Simulation summary

formula & space group & functional & result \\
\hline
Ag2ZnPbTe4 & I-42m & PBEsol & cell volume (16 atoms) 511.2 Å³; volume per atom 31.95 Å³ \\
In3Br4 & Pm-3m & r2SCAN+rVV10 & cell volume V (7 atoms) 234.2 Å³; volume per atom 33.45 Å³ \\
Na2PaSnSe4 & P2/m & r2SCAN+rVV10 & volume of the unit cell (8 atoms) 211.0 Å³; volume per atom 26.38 Å³ \\
MgHf2N2S2 & R-3m & rev-vdW-DF2 & unit-cell volume (hexagonal axes, 21 atoms) 316.9 Å³; volume per atom 15.09 Å³ \\